Simulation summary

crystal & symmetry & method & result \\
\hline
Ag$_{2}$Sr$_{2}$PSb & P-6m2 & HSE12 & unit cell volume 156.7 Å³; number of formula units Z 1; volume per atom 26.12 Å³ \\
Cu$_{3}$Ge & Fm-3m & r²SCAN & unit cell volume (16 atoms) 199.2 Å³ \\
Sn$_{2}$ZrSe$_{6}$ & P-31m & r2SCAN+D3(BJ) & unit cell volume (9 atoms) 239.2 Å³; volume per atom 26.58 Å³ \\
Pt$_{3}$Pd$_{3}$B$_{2}$ & Cmcm & r²SCAN & unit cell volume 427.8 Å³; number of formula units Z 4; volume per atom 13.37 Å³ \\
Zn$_{6}$PtRh & Pmm2 & r²SCAN & unit cell volume (8 atoms) 110.1 Å³ \\
Ta$_{4}$GeB$_{4}$C & R3m & r²SCAN & unit cell volume (hexagonal axes, Z = 3) 330.6 Å³; volume per atom 11.02 Å³ \\
Ta$_{2}$ScYO$_{8}$ & P2 & MACE-MPA-0 (machine-learned potential) & unit cell volume (Z = 1) 151.2 Å³ \\
AlGaAsSb & R3m & PET-OMAD-S (machine-learned potential) & unit cell volume (hexagonal axes) 311.2 Å³; number of formula units Z 3 \\
SnGaBaH & P3m1 & r²SCAN & unit cell volume (4 atoms) 97.01 Å³ \\
GeBiSbTe4 & R3m & rev-vdW-DF2 & unit cell volume (hexagonal axes) 669.9 Å³; number of formula units Z 3; volume per atom 31.90 Å³ \\
Fe3Co4Cu & P4/mmm & GGA-PBEsol & unit cell volume 87.02 Å³; number of atoms in the cell 8 \\
Pb$_{2}$BaI$_{6}$ & R-3m & optB88-vdW & unit cell volume (hexagonal axes, 27 atoms) 1239 Å³ \\